orthorhombic Zr2VO9P (space group Aem2) was studied in DFT-r2SCAN, where its average volume per atom equals 14 Å³ per atom.
Within DFT-r2SCAN, orthorhombic UTm2SrO7 (space group Cmcm) is found to have an average volume per atom of 14 Å³ per atom.